Simulation summary

Na2PuSnTe4 [P2/m] / r²SCAN+rVV10 / unit cell volume (8 atoms): 253.0 Å³ / volume per atom: 31.62 Å³
ScO [Fm-3m] / r2SCAN / cell volume V (8 atoms): 87.76 Å³